Calculated properties

formula  symmetry  case  theory  remark  result
silver iron sulfide AgFeS$_{2}$  I$\bar{4}$2d  -  r²SCAN and HSE06  -  maximum longitudinal piezoelectric coefficient e$_{33}$* 0.18 C/m²; maximum longitudinal piezoelectric coefficient d$_{33}$* 4.6 pC/N; max. shear d coefficient 8.7 pC/N; magnitude of the hydrostatic piezoelectric coefficient d$_{h}$ 0.0 pC/N; effective g$_{33}$ along the optimum direction 45.2 mV m/N; (k_t²)_max 0.4 %
Cmc21 Bi2GeO5(100) on Cmcm Ta3N5(110)  -  -  r²SCAN+rVV10 with HSE06 band edges  -  barrier height for holes going from Bi$_{2}$GeO$_{5}$ to Ta$_{3}$N$_{5}$ -1.61 eV
lithium scandium protactinium selenide Li$_{2}$Sc$_{2}$PaSe$_{6}$  C2/m  -  DFT-r2SCAN  -  convex hull distance ΔE$_{hull}$ 23 meV atom⁻¹; cohesive energy (E$_{coh}$) 4.73 eV/atom; theoretical density 5.10 g cm⁻³; E$_{form}$ (SOC) -1.754 eV/atom
Al$_{2}$AuIr$_{2}$FeTi$_{2}$  P$\bar{4}$m2  -  DFT-r2SCAN  -  electronic density of states at the Fermi level N(E$_{F}$) 0.46 per eV per atom
Rh$_{2}$Na$_{2}$GeO$_{6}$  C2/m  -  DFT-r2SCAN  -  electric field gradient (EFG) V$_{zz}$ at germanium nuclei 5.35 ×10²¹ V/m²; Ge quadrupolar asymmetry parameter η$_{Q}$ 0.63; absolute value of the nuclear quadrupole coupling constant of germanium 25.4 MHz; highest zero-field quadrupole resonance frequency of the Ge nuclei 4.08 MHz
sodium bismuth fluoride  I41/amd, no. 141  -  SevenNet-l3i5 (machine-learned potential)  without LO-TO splitting  ω$_{max}$(Γ) 403 cm-1
KScS2  R-3m  (11-20) surface, 7.6 Å film  HISS  -  calculated E$_{gap}$ 3.73 eV
AgPuTiS4  Imma  -  DFT-r2SCAN  -  magnetization M 0.71 μ_B/atom